DFT results

Q: What does r²SCAN give for PtCu₂Si (space group Immm)?
A: The per-atom electron population of the occupied Cu(3d) states is 9.7, the occupied Cu 3d band center relative to the Fermi level is -3.07 eV, the per-atom electron population of the occupied Pt(5d) states is 9.1, the occupied Pt 5d band center relative to the Fermi level is -4.13 eV, the per-atom electron population of the occupied Si(3p) states is 3.0 and the occupied Si 3p band center relative to the Fermi level is -5.05 eV.

Task: estimate the r²SCAN+U result for NbPtNiO₆ (space group P4₂nm).
Answer: per-atom electron population of the occupied Ni(3d) states 8.1, occupied Ni 3d band center relative to the Fermi level -2.92 eV, per-atom electron population of the occupied Pt(5d) states 7.3, occupied Pt 5d band center relative to the Fermi level -4.38 eV, per-atom electron population of the occupied Nb(4d) states 2.5 and occupied Nb 4d band center relative to the Fermi level -4.35 eV

Q: What does r²SCAN give for PdPbNaO₄ (space group C2/c)?
A: The per-atom electron population of the occupied O(2p) states is 4.9 and the occupied O 2p band center relative to the valence band maximum is -3.48 eV.

Q: What does r²SCAN give for Al₂Sr₃Si₄ (space group C2/m)?
A: The per-atom electron population of the occupied Al(3p) states is 2.1, the occupied Al 3p band center relative to the Fermi level is -4.19 eV, the per-atom electron population of the occupied Si(3p) states is 3.5 and the occupied Si 3p band center relative to the Fermi level is -2.63 eV.